Calculated properties

- hexagonal Ti$_{3}$Mn$_{2}$Si$_{3}$ (P6$_{3}$/mcm), N$_\text{i}$: r2SCAN meta-GGA binding energy of a single interstitial N atom 4.37 eV, volume change on inserting one N atom 0.9 Å3, net cell magnetic moment change ΔM for one added N atom 1.16 μ_B